Simulation summary

the iron indium titanium oxide FeIn2TiO6 (P1) was studied in r2SCAN+U shifted to the HSE06 gap, where its theoretical absorption threshold measured from the band-gap energy equals 0.46 eV, its E_onset (direct absorption, α = 10/μm) equals 3.66 eV, its direct optical absorption coefficient α at λ = 589 nm equals 0.099 per μm and its ideal solar cell efficiency η (thickness L = 0.5 μm, direct absorption) equals 11.2 %.